Computed values

According to MACE-MPA-0 (machine-learned potential), Ge2 Ni1 Ta2 in C2/m, monoclinic has an average volume per atom of 15.2 Å³ per atom.

At the PET-MAD-S 1.6 (machine-learned potential) level, Ag2 Se4 Sn1 Sr1 in I4̄2m, tetragonal shows an average volume per atom of 27.0 Å³ per atom.

At the r²SCAN level, Zn2Sc2O5 in Pnma shows an average volume per atom of 12.1 Å³ per atom.

At the PBEsol level, aluminium sulphide (Al₂S₃) in Cc, monoclinic shows an average volume per atom of 21.2 Å³ per atom.